{"compound": "RhIrGaAl", "space_group": "F4̄3m", "method": "r2SCAN", "shear modulus [GPa]": 86.0, "Young's modulus [GPa]": 230, "Poisson ratio": 0.34, "density [g/cm³]": 12.1, "hydrostatic bulk modulus [GPa]": 233, "universal anisotropy index": 0.60}